Computed values

[r²SCAN + SOC] Ta2CrB2 [P4/mbm], electrons (remark: The undoped crystal's own electrons and holes change the coefficient by 10 μV/K or more up to 10²¹ per cm³ at 300 K, up to 10²¹ at 600 K and up to 10²¹ at 900 K, and the second set's often at heavier doping and lower temperature too. Those values, of which some even have their sign reversed, hang on the overlap, and on giving electrons and holes the same relaxation time. r2SCAN can close a real gap): highest power factor normalised by the relaxation time at room temperature = 0.54 ×10¹⁰ W/(m K² s), highest power factor normalised by the relaxation time at 600 K = 1.7 ×10¹⁰ W/(m K² s), highest power factor normalised by the relaxation time at 900 K = 2.8 ×10¹⁰ W/(m K² s)
[r²SCAN + SOC] La4N2Te2Se [C2/m], conduction electrons (remark: The undoped crystal's own electrons and holes change the coefficient by 10 μV/K or more up to 10¹⁸ per cm³ at 900 K, and the second set's often at heavier doping and lower temperature too. Those values hang on the gap, and on giving electrons and holes the same relaxation time. r2SCAN usually makes a gap too narrow. HSE06 gives these bands a gap of 1.21 eV): highest power factor normalised by the relaxation time at room temperature = 11 ×10¹⁰ W/(m K² s), highest power factor normalised by the relaxation time at 600 K = 20 ×10¹⁰ W/(m K² s), highest power factor normalised by the relaxation time at 900 K = 25 ×10¹⁰ W/(m K² s)
[HSE06 + SOC] Hg2CdTe3 [Cc], conduction electrons: highest power factor normalised by the relaxation time at 600 K with a Seebeck coefficient of magnitude no less than 100 microvolts per K = 1.7 ×10¹⁰ W/(m K² s), highest power factor normalised by the relaxation time at 900 K with a Seebeck coefficient of magnitude no less than 100 microvolts per K = 3.3 ×10¹⁰ W/(m K² s)
[r²SCAN + SOC] Ba3PdAl10O20 [C2/m], hole-type charge carriers: highest power factor normalised by the relaxation time at room temperature = 7.0 ×10¹⁰ W/(m K² s), highest power factor normalised by the relaxation time at 600 K = 9.6 ×10¹⁰ W/(m K² s), highest power factor normalised by the relaxation time at 900 K = 10 ×10¹⁰ W/(m K² s)
[HSE06 + SOC] Sr2Mg2As3 [C2/m], holes: highest power factor normalised by the relaxation time at room temperature = 7.0 ×10¹⁰ W/(m K² s), highest power factor normalised by the relaxation time at 600 K = 14 ×10¹⁰ W/(m K² s), highest power factor normalised by the relaxation time at 900 K = 19 ×10¹⁰ W/(m K² s)
[r²SCAN + SOC] Ca2Ga2GeO7 [P21], hole-type charge carriers (remark: The holes are so heavy that they may hop rather than move in bands, which the calculation assumes): highest power factor normalised by the relaxation time at room temperature = 5.9 ×10¹⁰ W/(m K² s), highest power factor normalised by the relaxation time at 600 K = 9.4 ×10¹⁰ W/(m K² s), highest power factor normalised by the relaxation time at 900 K = 9.9 ×10¹⁰ W/(m K² s)
[r²SCAN + SOC] BaCa(CO3)2 [P321], holes: highest power factor normalised by the relaxation time at room temperature = 13 ×10¹⁰ W/(m K² s), highest power factor normalised by the relaxation time at 600 K = 19 ×10¹⁰ W/(m K² s), highest power factor normalised by the relaxation time at 900 K = 18 ×10¹⁰ W/(m K² s)
[r²SCAN + SOC] CuRhSnS4 [Imma], electrons (remark: The undoped crystal's own electrons and holes change the coefficient by 10 μV/K or more up to 10¹⁹ per cm³ at 900 K, and the second set's often at heavier doping and lower temperature too. Those values hang on the gap, and on giving electrons and holes the same relaxation time. r2SCAN usually makes a gap too narrow. HSE06 gives these bands a gap of 1.55 eV): highest power factor normalised by the relaxation time at room temperature = 16 ×10¹⁰ W/(m K² s), highest power factor normalised by the relaxation time at 600 K = 47 ×10¹⁰ W/(m K² s), highest power factor normalised by the relaxation time at 900 K = 78 ×10¹⁰ W/(m K² s)
[HSE06 + SOC] tetragonal CsPb2Cl5 [I4/mcm], electrons: highest power factor normalised by the relaxation time at room temperature with a Seebeck coefficient of magnitude no less than 100 microvolts per K = 6.6 ×10¹⁰ W/(m K² s)
[HSE06 + SOC] BaLaMgSbO6 [F-43m], conduction electrons: highest power factor normalised by the relaxation time at 900 K = 42 ×10¹⁰ W/(m K² s)
[HSE06 + SOC] Ca6GaN5 [P63/mcm], electrons: highest power factor normalised by the relaxation time at room temperature = 2.5 ×10¹⁰ W/(m K² s), highest power factor normalised by the relaxation time at 600 K = 7.0 ×10¹⁰ W/(m K² s), highest power factor normalised by the relaxation time at 900 K = 13 ×10¹⁰ W/(m K² s)
[r²SCAN + SOC] wurtzite InSb [P63mc], electrons (remark: The undoped crystal's own electrons and holes change the coefficient by 10 μV/K or more up to 10¹⁸ per cm³ at 600 K and up to 10¹⁹ at 900 K, and the second set's often at heavier doping and lower temperature too. Those values hang on the gap, and on giving electrons and holes the same relaxation time. r2SCAN can close a real gap. HSE06 gives these bands a gap of 0.12 eV): highest power factor normalised by the relaxation time at 600 K with a Seebeck coefficient of magnitude no less than 100 microvolts per K = 6.3 ×10¹⁰ W/(m K² s)
[HSE06 + SOC] calcium zirconium trioxide [Cmcm], conduction electrons: highest power factor normalised by the relaxation time at room temperature = 4.6 ×10¹⁰ W/(m K² s), highest power factor normalised by the relaxation time at 600 K = 17 ×10¹⁰ W/(m K² s), highest power factor normalised by the relaxation time at 900 K = 34 ×10¹⁰ W/(m K² s)
[r²SCAN + SOC] ScCu4In [F-43m], conduction electrons (remark: The undoped crystal's own electrons and holes change the coefficient by 10 μV/K or more up to 10²⁰ per cm³ at 300 K, up to 10²⁰ at 600 K and up to 10²⁰ at 900 K, and the second set's often at heavier doping and lower temperature too. Those values, of which some even have their sign reversed, hang on the overlap, and on giving electrons and holes the same relaxation time. r2SCAN can close a real gap. HSE06 gives these bands no gap): highest power factor normalised by the relaxation time at room temperature = 6.0 ×10¹⁰ W/(m K² s), highest power factor normalised by the relaxation time at 600 K = 20 ×10¹⁰ W/(m K² s), highest power factor normalised by the relaxation time at 900 K = 33 ×10¹⁰ W/(m K² s)
[HSE06 + SOC] Li3AlN2 [Ia-3], electrons: highest power factor normalised by the relaxation time at room temperature = 7.9 ×10¹⁰ W/(m K² s), highest power factor normalised by the relaxation time at 600 K = 23 ×10¹⁰ W/(m K² s), highest power factor normalised by the relaxation time at 900 K = 41 ×10¹⁰ W/(m K² s)
[HSE06 + SOC] CaHf(BO3)2 [R-3], conduction electrons: highest power factor normalised by the relaxation time at room temperature = 15 ×10¹⁰ W/(m K² s), highest power factor normalised by the relaxation time at 600 K = 30 ×10¹⁰ W/(m K² s), highest power factor normalised by the relaxation time at 900 K = 34 ×10¹⁰ W/(m K² s)
[HSE06 + SOC] marcasite-type RuAs2 [Pnnm], holes: highest power factor normalised by the relaxation time at room temperature = 27 ×10¹⁰ W/(m K² s), highest power factor normalised by the relaxation time at 600 K = 89 ×10¹⁰ W/(m K² s), highest power factor normalised by the relaxation time at 900 K = 140 ×10¹⁰ W/(m K² s)
[r²SCAN + SOC] BaSrTe2 [R-3m], conduction electrons: highest power factor normalised by the relaxation time at room temperature = 10 ×10¹⁰ W/(m K² s), highest power factor normalised by the relaxation time at 600 K = 28 ×10¹⁰ W/(m K² s), highest power factor normalised by the relaxation time at 900 K = 51 ×10¹⁰ W/(m K² s)
[r²SCAN + SOC] ZrMoO5 [C2/c], electrons: highest power factor normalised by the relaxation time at room temperature with a Seebeck coefficient of magnitude no less than 100 microvolts per K = 6.2 ×10¹⁰ W/(m K² s)
[HSE06 + SOC] silver tantalate [R3c], conduction electrons: highest power factor normalised by the relaxation time at room temperature = 31 ×10¹⁰ W/(m K² s), highest power factor normalised by the relaxation time at 600 K = 71 ×10¹⁰ W/(m K² s), highest power factor normalised by the relaxation time at 900 K = 110 ×10¹⁰ W/(m K² s)
[HSE06 + SOC] Sn4GeTe5 [I4], hole-type charge carriers: highest power factor normalised by the relaxation time at room temperature with a Seebeck coefficient of magnitude no less than 100 microvolts per K = 18 ×10¹⁰ W/(m K² s)
[r²SCAN + SOC] o-lithium tetrahydridoborate, hole-type charge carriers: highest power factor normalised by the relaxation time at room temperature = 19 ×10¹⁰ W/(m K² s), highest power factor normalised by the relaxation time at 600 K = 41 ×10¹⁰ W/(m K² s), highest power factor normalised by the relaxation time at 900 K = 51 ×10¹⁰ W/(m K² s)
[r²SCAN + SOC] AlSiP3 [Pnma], conduction electrons (remark: The undoped crystal's own electrons and holes change the coefficient by 10 μV/K or more up to 10¹⁸ per cm³ at 600 K and up to 10¹⁹ at 900 K, and the second set's often at heavier doping and lower temperature too. Those values hang on the gap, and on giving electrons and holes the same relaxation time. r2SCAN usually makes a gap too narrow. HSE06 gives these bands a gap of 0.87 eV): highest power factor normalised by the relaxation time at room temperature = 4.7 ×10¹⁰ W/(m K² s), highest power factor normalised by the relaxation time at 600 K = 13 ×10¹⁰ W/(m K² s), highest power factor normalised by the relaxation time at 900 K = 24 ×10¹⁰ W/(m K² s)
[HSE06 + SOC] AgAl3As2Te2 [P-4m2], electrons: highest power factor normalised by the relaxation time at room temperature with a Seebeck coefficient of magnitude no less than 100 microvolts per K = 4.4 ×10¹⁰ W/(m K² s), highest power factor normalised by the relaxation time at 600 K with a Seebeck coefficient of magnitude no less than 100 microvolts per K = 12 ×10¹⁰ W/(m K² s)